Calculated properties

[SevenNet-l3i5 (machine-learned potential)] TaHfC [P-1]: unit cell volume = 91.22 Å³, number of formula units Z = 2
[DFT (r2SCAN)] HfCo2Si2 [I4/mmm]: unit cell volume = 130.7 Å³, number of atoms in the cell = 10, volume per atom = 13.07 Å³
[DFT (r2SCAN)] SnCo2Li [Fm-3m]: unit cell volume (Z = 4) = 202.9 Å³, volume per atom = 12.68 Å³
[MS-PBEl] Ta4Mo3 [I4/mmm]: unit cell volume = 233.1 Å³, number of formula units Z = 2, volume per atom = 16.65 Å³
[MACE-MPA-0 (machine-learned potential)] Zn2CdBeSe4 [R3m]: unit cell volume (hexagonal axes) = 565.7 Å³, number of atoms in the cell = 24, volume per atom = 23.57 Å³
[DFT (r2SCAN)] Ti2Ni3Zn [P63/mmc]: unit cell volume = 153.5 Å³, number of atoms in the cell = 12, volume per atom = 12.79 Å³
[MACE-MPA-0 (machine-learned potential)] TlZnScC2 [P-4m2]: unit cell volume = 81.83 Å³, number of formula units Z = 1
[r2SCAN+U] PuNp3Rb4O12 [C2/m]: unit cell volume = 649.6 Å³, number of atoms in the cell = 40, volume per atom = 16.24 Å³
[PET-OMAD-S (machine-learned potential)] Tl2Al5 [C2/m]: unit cell volume (14 atoms) = 289.6 Å³, volume per atom = 20.68 Å³
[SevenNet-l3i5 (machine-learned potential)] Os2LiK2O6 [R-3]: unit cell volume (hexagonal axes) = 465.9 Å³, number of formula units Z = 3
[MACE-MPA-0 (machine-learned potential)] HfZr3Al12 [Amm2]: unit cell volume = 547.5 Å³, number of atoms in the cell = 32
[DFT-PBEsol] In3AuAs2Te2 [P-4m2]: unit cell volume = 243.3 Å³, number of formula units Z = 1
[PET-MAD-S 1.6 (machine-learned potential)] Al2GaPSb2 [Cm]: unit cell volume (Z = 2) = 311.6 Å³
[DFT (r2SCAN)] Sc3IrC4 [C2/m]: unit cell volume (32 atoms) = 371.5 Å³
[DFT (r2SCAN)] SnMg3SrN4 [Cm]: unit cell volume = 254.1 Å³, number of atoms in the cell = 18
[DFT (r2SCAN)] Sr2IrInO6 [C2/m]: unit cell volume = 264.3 Å³, number of atoms in the cell = 20
[DFT-PBEsol] PbMn4Sr2Si3 [Amm2]: unit cell volume (Z = 2) = 367.9 Å³, volume per atom = 18.39 Å³
[CHGNet 0.3.0 (machine-learned potential)] Si2GeSn [P-4m2]: unit cell volume = 99.34 Å³, number of formula units Z = 1
[DFT (r2SCAN)] Sc4GaS2 [Cmcm]: unit cell volume (28 atoms) = 548.5 Å³, volume per atom = 19.59 Å³
[SevenNet-l3i5 (machine-learned potential)] PtMoTi2 [Fm-3m]: unit cell volume (16 atoms) = 248.8 Å³
[PET-OMAD-S (machine-learned potential)] CdPtH6 [R-3]: unit cell volume (hexagonal axes) = 217.0 Å³, number of formula units Z = 3, volume per atom = 9.041 Å³
[PET-OMat-S (machine-learned potential)] B2 ScRu [Pm-3m]: unit cell volume (Z = 1) = 33.12 Å³
[HSEsol] HgKP [P-6m2]: unit cell volume (3 atoms) = 81.87 Å³
[DFT (r2SCAN)] Al6Fe5 [Immm]: unit cell volume = 291.3 Å³, number of atoms in the cell = 22, volume per atom = 13.24 Å³